Simulation summary

According to r2SCAN+rVV10, KLiThTe3 (Cmcm) has a Vzz(K) of 0.28 ×10²¹ V/m², a potassium electric field gradient (EFG) asymmetry parameter of 0.82, an abs(CQ) for K of 0.402 MHz, a K NQR frequency ν_NQR (highest line) of 0.222 MHz, a Vzz(Li) of -0.033 ×10²¹ V/m² and a lithium electric field gradient (EFG) asymmetry parameter of 0.46. At the DFT (r2SCAN) level, Ga₃CuPt₄Ca₂ (P4̄m2) shows a 4p orbital population per Ga atom (occupied states) of 2.4 and an occupied Ga 4p band center relative to the Fermi level of -3.58 eV. According to DFT (r2SCAN), Ba2BiOsO6 (R-3) has a ΔEf of -2.05 eV per atom. At the DFT-PBEsol level, ferric orthophosphate (I4₁/a) (under 6 GPa pressure) shows a magnetization M of 0.83 Bohr magnetons per atom. According to r2SCAN shifted to the HSE06 gap, Ru₄BiGd₃O₁₄ (R3̄m) has a refractive index n (λ → ∞) of 2.92, an ε∞ of 8.54, a 589 nm refractive index of 2.41, a long-wavelength birefringence of 0.317, a Δn at 589 nm of 0.247 and a direct-transition absorption onset at α = 1 × 10⁴ cm⁻¹ of 1.62 eV. According to DFT (r2SCAN), MgCa₂Li₄Si₂N₆ (C2/m) (temp. 600 K) has a phonon frequency below which 50% of the heat is carried of 123 1/cm and a phonon frequency below which 90% of the heat is carried of 341 1/cm. According to rVV10, marcasite-type iron diselenide has a magnetization M of 0.00 Bohr magnetons per atom. At the DFT (r2SCAN) level, CuSrBaSi₃ (Fmmm) shows an average net Bader charge per Ba atom of 1.22 e, an average net Bader charge per Sr atom of 1.37 e, an average net Bader charge per Cu atom of -0.41 e and an average net Bader charge per Si atom of -0.73 e. At the mBJ level, Sr2HfPtO6 (C2/m) (at 5 GPa) shows a calculated smallest valence-to-conduction band gap at the same k-point of 2.788 eV. At the DFT (r2SCAN) level, Ga₃Zn₄PdCa₂ (P4̄m2) (remark: metallic, and in good metals electrons carry most of the heat) shows a longitudinal speed of sound of 4.16 km s⁻¹, a sound velocity vT (shear mode) of 1.97 km s⁻¹, an average speed of sound of 2.21 km s⁻¹, a TD of 248 K and a minimal lattice thermal conductivity (k_min) of 0.64 W/mK. According to DFT (r2SCAN), IrRh₂O₆ (Pnnm) has a mean ε2 over 800–2500 nm (interband only, no Drude term) of 15. At the r2SCAN+rVV10 level, C₂₀H₂₀MnN₂O₈ (P1̄) shows an electron effective mass parallel to the layers of 3.4 m_0, a density-of-states mass of conduction electrons of 3.6 m_0, an effective DOS Nc (T = 300 K) of 1.7e+20 per cm³, an E(next same-spin CB) − E(lowest CB) of 1.20 eV, an exchange splitting between the conduction band minima of the two spin channels of 0.05 eV and an effective mass (holes) of 41 m_0. According to DFT (r2SCAN), Ga₂RhMg (P2₁/c) has an interband ε2 at 3 eV of 16 and an interband ε2 at 5 eV of 9.8. According to r2SCAN+rVV10, GaCuCs₂At₆ (Cm) has a density of 6.30 g/cc and a ΔE vs. competing phases of 27 meV per atom. At the PBE0 level, ulexite (NaCaB₅O₆(OH)₆·5H₂O) shows a modulus of elasticity in shear (isotropic) of 17.6 GPa, a polycrystalline Young's modulus E of 44.7 GPa, a Poisson's ratio (polycrystalline average) of 0.272, an elastic stiffness constant C11 of 72.9 GPa, an elastic stiffness constant C12 of 14.4 GPa and an elastic stiffness constant C13 of 14.8 GPa. According to DFT (r2SCAN), Nb₂Li₈O₉ (P1̄) has a shear modulus μ of 71 GPa and a modulus of elasticity of 174 GPa. At the DFT (r2SCAN) level, In₄NiSr (Cmcm) shows a 11 component of the elastic stiffness tensor in Voigt notation of 103 GPa, a 12 component of the elastic stiffness tensor in Voigt notation of 29.6 GPa, a 13 component of the elastic stiffness tensor in Voigt notation of 48.4 GPa, a 22 component of the elastic stiffness tensor in Voigt notation of 93.9 GPa, a 23 component of the elastic stiffness tensor in Voigt notation of 36.0 GPa and a 33 component of the elastic stiffness tensor in Voigt notation of 83.3 GPa. At the HSE06+SOC level, holes in the valence band of InBiSe₂ (R3m) shows a thermopower at 900 K for a doping level of 1e+18 cm⁻³ of 50 μV K⁻¹, a thermopower at 900 K for a doping level of 1e+19 cm⁻³ of 163 μV K⁻¹, a thermopower at 900 K for a doping level of 1e+20 cm⁻³ of 237 μV K⁻¹ and a thermopower at 900 K for a doping level of 1e+21 cm⁻³ of 111 μV K⁻¹. According to r2SCAN+rVV10, marcasite-type OsSb₂ (010)/β-SiB₃ (100) has a work of interfacial separation of 2.79 J/m², a d_min (film–substrate) of 2.28 Å and an interfacial dipole shift of -0.50 eV. According to r2SCAN+U, Ni₃Fe₂SbP₆O₂₄ (R3) has a calculated E_gap with SO coupling of 0.00 eV. According to HSE06+BSE, SiO2 (P212121) (+2% biaxial strain in the (010) plane) has an Eb (lowest direct exciton) of 1.312 eV and a refractive index at 589 nm including excitonic effects of 1.541. When unstrained SiO2 (amorphous, fused silica glass) is measured, the refractive index is 1.458 (at 589 nm). When unstrained SiO2 (α-quartz, P3121) is measured, the exciton binding energy is 0.6 eV (single crystal, approximate, absorption edge minus first exciton peak). At the DFT (r2SCAN) level, UPH (P6̄m2) shows a solar absorptance of an opaque sample of 60 %, a fraction of daylight transmitted by a 10-nm-thick film of 32 %, a width of the energy range where the principal components of Re ε differ in sign of 0.00 eV and a mean ε2 over 800–2500 nm (interband only, no Drude term) of 9.3. At the DFT (r2SCAN) level, GaCuSc₂ (P4/mmm) shows a density of 5.174 g/cc, an average nearest-neighbor distance of 2.855 Å, a lattice constant a of 4.651 Å, a c-axis length of 3.312 Å and an average nearest-neighbor distance at the 8-coordinate Cu site of 2.855 Å. According to hybrid DFT (HSE06), SnS (I4/m) has a calculated E_gap of 1.79 eV. Experiment gives SnS (orthorhombic, Pnma) a band gap of 1.1 eV (approximate).